With r2SCAN, we obtain for monoclinic Mg$_{3}$ZrO$_{5}$ (C2/m, monoclinic) a formation energy of -3.08 eV per atom.
Calculations on CaMgIrCu3 (R3m) with r2SCAN yield a formation energy of -0.25 eV per atom.
Calculations on trigonal MgPd$_{3}$Cu$_{2}$ (P$\bar{3}$m1, trigonal) with LAK (remark: doubtful: it includes the strain energy of another functional's geometry) yield a formation energy of -0.33 eV per atom.
With PBEsol, we obtain for Cs2CeI6 (P-3m1, #164) a formation energy of -1.56 eV per atom.
Calculations on hexagonal ScHfNi$_{4}$Al$_{2}$ (P$\bar{6}$m2, hexagonal) with SevenNet-l3i5 (machine-learned potential) yield a formation energy of -0.64 eV per atom.
Calculations on cubic HfFe$_{5}$ (F$\bar{4}$3m, cubic) with PET-OMat-S (machine-learned potential) yield a formation energy of -0.13 eV per atom.
With SevenNet-0 (machine-learned potential), we obtain for hexagonal Ti$_{2}$CAs (P6$_{3}$/mmc, hexagonal) a formation energy of -0.97 eV per atom.
Calculations on orthorhombic CoZnSn (Amm2, orthorhombic) with SCAN (remark: doubtful: it includes the strain energy of another functional's geometry) yield a formation energy of 0.01 eV per atom.
Calculations on cubic zinc orthovanadate (P4$_{3}$32, cubic) with r2SCAN yield a formation energy of -2.14 eV per atom.
Calculations on BiMo6Se8 (R-3) with r2SCAN yield a formation energy of -0.55 eV per atom.
With r2SCAN, we obtain for Mn2Ni2GeSi (Pmc21) a formation energy of -0.42 eV per atom.
Calculations on rhombohedral HfZrCO (R3m, rhombohedral) with r2SCAN yield a formation energy of -1.94 eV per atom.
Calculations on tetragonal ZrIr$_{2}$Li (P4/mmm, tetragonal) with r2SCAN yield a formation energy of -0.60 eV per atom.
Calculations on tetragonal Pr$_{4}$SnBi$_{2}$ (I$\bar{4}$2d, tetragonal) with r²SCAN+rVV10 yield a formation energy of -1.02 eV per atom.
With r2SCAN, we obtain for HfIrZn11 (C2/m) a formation energy of -0.17 eV per atom.
Calculations on Y2B5 (P21/c) with r2SCAN yield a formation energy of -0.67 eV per atom.
Calculations on tetragonal V$_{8}$Ni (I4/mmm, tetragonal) with r2SCAN yield a formation energy of -0.07 eV per atom.
Calculations on WPdNi6 (P4/mmm) with PBEsol yield a formation energy of -0.07 eV per atom.
With LDA, we obtain for cubic Na$_{2}$TiTeO$_{6}$ (Fm$\bar{3}$m, cubic) (remark: doubtful: it includes the strain energy of another functional's geometry) a formation energy of -2.16 eV per atom.
Calculations on tetragonal Tl$_{2}$SeCl$_{2}$Br$_{4}$ (I4/m, tetragonal) with LDA (remark: doubtful: it includes the strain energy of another functional's geometry) yield a formation energy of -0.88 eV per atom.
With r²SCAN+rVV10, we obtain for monoclinic Y$_{6}$Sn$_{2}$AsTe$_{3}$ (C2/m, monoclinic) a formation energy of -1.45 eV per atom.
Calculations on triclinic C$_{10}$H$_{14}$Cl$_{2}$N$_{2}$O$_{2}$Pd (P$\bar{1}$, triclinic) with r²SCAN+rVV10 yield a formation energy of -0.21 eV per atom.
With r2SCAN, we obtain for rhombohedral Ni$_{2}$C (R$\bar{3}$m, rhombohedral) a formation energy of 0.21 eV per atom.
With r²SCAN+SOC, we obtain for hexagonal Sc$_{6}$MoAs$_{2}$ (P$\bar{6}$2m, hexagonal) a formation energy of -0.77 eV per atom.
Calculations on tetragonal ordered In$_{0.75}$Ga$_{0.25}$P (I$\bar{4}$2m, tetragonal) with r²SCAN+rVV10 yield a formation energy of -0.38 eV per atom.
Calculations on LiMgIrO4 (Imma) with r2SCAN yield a formation energy of -1.75 eV per atom.
With HSE06, we obtain for trigonal Au$_{3}$Ag$_{4}$Cu$_{2}$Sn$_{3}$ (P3m1, trigonal) a formation energy of 0.09 eV per atom.
Calculations on monoclinic SrZnAs$_{2}$O$_{7}$ (P2$_{1}$/c, monoclinic) with r2SCAN yield a formation energy of -1.91 eV per atom.
Calculations on orthorhombic Pd$_{2}$S$_{3}$ (Pmmn, orthorhombic) with optB86b-vdW yield a formation energy of -0.28 eV per atom.
With r2SCAN, we obtain for tetragonal LaMn$_{4}$Si$_{2}$ (P4$_{2}$/mnm, tetragonal) (spin-restricted) a formation energy of 0.06 eV per atom.
With optB88-vdW, we obtain for cubic rhodium triarsenide (Im$\bar{3}$, cubic) a formation energy of -0.40 eV per atom.
Calculations on B2 TiOs with OFR2 yield a formation energy of -0.77 eV per atom.